Simulation summary

SrMgAgAu2 (I-4m2) by DFT (r2SCAN) => mean Sr Bader volume 19.2 Å³, mean Mg Bader volume 7.2 Å³, mean Ag Bader volume 25.0 Å³, mean Au Bader volume 31.7 Å³